According to r²SCAN+rVV10, monoclinic BeZnPN3 [Cc, monoclinic] has a net moment of 0.00 μB/formula unit.
At the r²SCAN level, monoclinic MgSc5Si [P21/m, monoclinic] (remark: the magnetic order is undecided) shows a net moment of 0.00 μB/formula unit.